r²SCAN+SOC predicts that GeSi$_{3}$ (P2/m, no. 10) has a cell volume V of 165.8 Å³ and a number of formula units Z of 2.
PET-OMAD-S (machine-learned potential) gives Ge$_{3}$C (C2/m, no. 12) a cell volume V (16 atoms) of 268.5 Å³.